{"compound": "BeIn2SnAs2P2", "space_group": "C2, no. 5", "method": "HISS+SOC", "softest optical mode frequency at q = 0 (negative if unstable) [cm-1]": 81.94}
{"compound": "CuInAl3GaSe8", "space_group": "R3m, no. 160", "method": "SevenNet-0 (machine-learned potential)", "softest optical mode frequency at q = 0 (negative if unstable) [cm-1]": 53.20}
{"compound": "AgInSnTe4", "space_group": "I-4, no. 82", "method": "MACE-MPA-0 (machine-learned potential)", "softest optical mode frequency at q = 0 (negative if unstable) [cm-1]": 35.77}
{"compound": "Mg2HgZnTe4", "space_group": "Pmm2, no. 25", "system": "ε_biax = +0.8% in the (100) plane", "method": "r2SCAN+D3(BJ)", "softest optical mode frequency at q = 0 (negative if unstable) [cm-1]": 25.63, "average high-frequency dielectric constant": 7.048, "isotropically averaged refractive index n(λ → ∞)": 2.655}
{"compound": "Li2CaCd2Te4", "space_group": "C2/m, no. 12", "method": "DFT-r2SCAN", "softest optical mode frequency at q = 0 (negative if unstable) [cm-1]": 37.40, "average high-frequency dielectric constant": 6.153, "isotropically averaged refractive index n(λ → ∞)": 2.481}
{"compound": "SrLaO4", "space_group": "Cm", "system": "+2.25% biaxial strain in the (100) plane", "method": "PET-OMat-S (machine-learned potential)", "softest optical mode frequency at q = 0 (negative if unstable) [cm-1]": 96.71}
{"compound": "Mg3ZnO4", "space_group": "Imm2", "system": "at 8 GPa", "method": "DFT-PBEsol", "softest optical mode frequency at q = 0 (negative if unstable) [cm-1]": 171.3, "κl,avg (300 K) [W/m-K]": 31.71, "directionally averaged lattice thermal conductivity at 300 K without isotope scattering [W/m-K]": 33.08}
{"compound": "GaS", "space_group": "C2/m", "method": "r2SCAN+D3(BJ)", "softest optical mode frequency at q = 0 (negative if unstable) [cm-1]": 66.35}